1. Ta₂O₅ (100)/Ag (001) interface: r2SCAN+rVV10 (remark: this method failed a lab check: a work of adhesion's change between two substrates) work of separation 0.71 J/m², work of adhesion (at most twice the metal's surface energy) 0.71 J/m², contact angle 117 degrees
2. Mo₂C (101) [Pbcn]/SrIn₂P₂ (0001) [P6₃/mmc] interface: r2SCAN+rVV10 (remark: this method failed a lab check: work of separation) work of separation 2.69 J/m²
3. CaZrO₃ (100) [Pnma]/GaAs (110) [F-43m] interface: r2SCAN+rVV10 work of separation 1.36 J/m², shortest distance across 1.90 Å, interface dipole -1.18 eV
4. Ni₂Si (100) [Pnma]/Ca₂ZnN₂ (001) [I4/mmm] interface: r2SCAN+rVV10 (remark: this method failed a lab check: work of separation) work of separation 2.16 J/m²
5. Bi₂GeO₅ (100) [Cmc2₁]/Ta₃N₅ (110) [Cmcm] interface: r2SCAN+rVV10 work of separation 1.78 J/m², shortest distance across 2.03 Å, interface dipole -1.80 eV
6. YScO₃ (100) [Pnma]/CaF₂ (110) [Fm-3m] interface: r2SCAN+rVV10 work of separation 1.19 J/m², shortest distance across 2.17 Å, interface dipole 1.96 eV
7. P63/mmc InGaO3(11-20) on P63mc InN(11-20): r2SCAN+rVV10 work of separation 2.73 J/m², shortest distance across 1.92 Å, interface dipole -0.10 eV
8. Pnma MoO3(100) on P42/nmc HfO2(100): r2SCAN+rVV10 work of separation 0.657 J/m², shortest distance across 2.23 Å, interface dipole 0.604 eV
9. ZnGa₂O₄ (100) [Fd-3m]/Ga₂O₃ (100) [C2/m] interface: r2SCAN+rVV10 work of separation 1.14 J/m², shortest distance across 1.87 Å, interface dipole -0.106 eV
10. I4/mmm OsAl2(101) on Fd-3m Si(110): r2SCAN+rVV10 work of separation 2.94 J/m², shortest distance across 2.34 Å, interface dipole -0.665 eV
11. PbCl₂ (001) [Pnma]/Si (100) [Fd-3m] interface, lattice match 2: r2SCAN+rVV10 work of separation 0.902 J/m², shortest distance across 2.12 Å, interface dipole -0.658 eV
12. Ba₂ZnSb₂ (110) [Ibam]/MgF₂ (110) [P4₂/mnm] interface: r2SCAN+rVV10 work of separation 0.559 J/m², shortest distance across 2.57 Å, interface dipole -0.888 eV